| formula | space group | theory | wavelength of the dip in R(λ) [nm] | R at the reflectance dip [%] |
|---|---|---|---|---|
| tetragonal TiIr4Zn2Sn intermetallic | P4/mmm | DFT (r2SCAN) | 410 | 50 |
| trigonal Ba2MgSn6 intermetallic | P-3m1 | DFT (r2SCAN) | 460 | 58 |
| BaCaRh2Si2 | P4mm | r2SCAN+rVV10 | 430 | 33 |
| cubic NiCuZn2 intermetallic | Fm-3m | DFT (r2SCAN) | 540 | 43 |